DFT results

Calculations on a lanthanum-on-strontium antisite defect in LaSbSrTe (space group No. 160) with HSE06 hybrid DFT yield a (+/0) charge transition level above the VBM of 0.90 eV and a (+/0) charge transition level below the CBM of 0.01 eV.
Calculations on Cr on Zn's site in CdZn3Se4 (space group Amm2) (site 4e at 0.5 0.25 0.25) with r2SCAN+rVV10 with HSE06 band edges yield a (+/0) charge transition level above the VBM of 0.65 eV, a (+/0) charge transition level below the CBM of 1.38 eV, a (0/−) charge transition level above the VBM of 1.92 eV and a (0/−) charge transition level below the CBM of 0.11 eV.
With HSE06 hybrid DFT, we obtain for a lithium atom occupying a magnesium lattice site in Mg<sub>4</sub>N<sub>4</sub>Zr (space group No. 2) (Wyck. 2i, x/a = 0.24, y/b = 1.0, z/c = 0.08) (remark: further charges may be stable) a (0/−) charge transition level above the VBM of 0.61 eV and a (0/−) charge transition level below the CBM of 1.80 eV.
With HSE06 hybrid DFT, we obtain for a mercury monovacancy in Ga<sub>4</sub>HgSb<sub>4</sub>Te (space group No. 160) a (0/−) charge transition level above the VBM of 0.02 eV, a (0/−) charge transition level below the CBM of 0.55 eV, a (−/2−) charge transition level above the VBM of 0.08 eV and a (−/2−) charge transition level below the CBM of 0.49 eV.